rhombohedral AlZr6O in #148
functional: r2SCAN
G: 43.6 GPa
elastic modulus: 116 GPa
ν: 0.33
mass per unit volume: 6.18 g/cc
B: 113 GPa
universal anisotropy factor AU: 0.97

tetragonal NbLaGe in #129
functional: r2SCAN
N_5d(EF) of La in states/(eV·La atom): 0.59
N_4f(EF) of La in states/(eV·La atom): 0.049
N_4d(EF) of Nb in states/(eV·Nb atom): 0.54
N_4s(EF) of Ge in states/(eV·Ge atom): 0.005
N_4p(EF) of Ge in states/(eV·Ge atom): 0.14

monoclinic ZnAg2Hf2F14 in #12, at 5 GPa
functional: EV93
calculated direct band gap: 0.873 eV

Na2YbCdSb2 in Pmc21, electrons
functional: r2SCAN with spin–orbit coupling
remark: The undoped crystal's own electrons and holes change the coefficient by 10 μV/K or more up to 10²⁰ per cm³ at 300 K, up to 10²⁰ at 600 K and up to 10²¹ at 900 K, and the second set's often at heavier doping and lower temperature too. Those values hang on the overlap, and on giving electrons and holes the same relaxation time. r2SCAN can close a real gap. HSE06 gives these bands a gap of 0.68 eV
maximum power factor per unit relaxation time (PF/τ) at 300 K: 12 ×10¹⁰ W/(m K² s)
maximum power factor per unit relaxation time (PF/τ) at 600 K: 32 ×10¹⁰ W/(m K² s)
maximum power factor per unit relaxation time (PF/τ) at 900 K: 54 ×10¹⁰ W/(m K² s)

hexagonal Fe6Si2B in #189
functional: r2SCAN
formation enthalpy: -0.27 eV per atom

trigonal GdLi3Sb2 in #164
functional: r2SCAN
one-dimensional rms displacement of Li atoms at 0 K: 0.096 Å
one-dimensional rms displacement of Gd atoms at 0 K: 0.037 Å
one-dimensional rms displacement of Sb atoms at 0 K: 0.039 Å

triclinic Ca2B2O5 (calcium pyroborate) in #2
functional: r2SCAN
mass per unit volume: 2.75 g/cc
energy above the convex hull of competing phases: 2 meV per atom
cohesive energy: 6.48 eV per atom
expt.: Ca2B2O5 (P21/c): density = 2.85 g/cm³

AgAl5S8 in F-43m
functional: r2SCAN
volume: 18.5 Å³/atom

cubic Cs2LiCmAt6 in #225
functional: r2SCAN+rVV10
volume: 46.2 Å³/atom

cubic strontium fluoride in #225, on the r2SCAN structure
functional: G0W0 from PBE
calculated smallest direct gap: 10.89 eV

rhombohedral Tm2H4S in #166
functional: r2SCAN
average partial charge on thulium by Bader partitioning: 1.92 e
average partial charge on hydrogen by Bader partitioning: -0.63 e
average partial charge on sulfur by Bader partitioning: -1.32 e

tetragonal Os2NbTaLi2Si2 in #115
functional: r2SCAN
mh* (ab plane): 0.55 mₑ
hole effective mass along the c axis: 0.53 mₑ

orthorhombic SrI2 (strontium iodide) in #62
functional: r2SCAN
magnetization M: 0.00 μ_B/atom

orthorhombic RuTbGe in #62
functional: r2SCAN
electronic DOS at the Fermi energy: 0.73 per eV per atom

BaThTe4 in C2/m
functional: r2SCAN+rVV10
barycentre of the filled part of the Te 5s band referenced to the Fermi energy: -11.35 eV
5p-projected electron count per Te site in the occupied bands: 4.5
barycentre of the filled part of the Te 5p band referenced to the Fermi energy: -3.00 eV

tetragonal Al2Zr2Sc4ON in #139
functional: r2SCAN
bulk modulus B0: 124 GPa